{"compound": "NiSc", "space_group": "P4/mmm", "system": "Pt-on-Ni substitution, under +3% of biaxial strain in the (001) plane, 12.5% Pt", "method": "DFT (PBEsol)", "density of states within about 0.4 eV of the Fermi level [states/eV per atom]": 0.708}
{"compound": "Pt2HgZn", "space_group": "P4/mmm", "method": "DFT (PBE)", "magnetic moment [μB per atom]": 0.00}
{"compound": "SrMn2Ge2", "space_group": "I4/mmm", "method": "r2SCAN meta-GGA", "largest atomic moment [μB]": 3.80, "magnetisation [T]": 0.00, "size of the spin polarisation at Fermi level [%]": 0.0, "lead of parallel spins over the best other order [meV per magnetic atom]": -166}
{"compound": "YbAu4", "space_group": "I4/m", "method": "r2SCAN+rVV10", "largest atomic moment [μB]": 0.29, "size of the spin polarisation at Fermi level [%]": 72}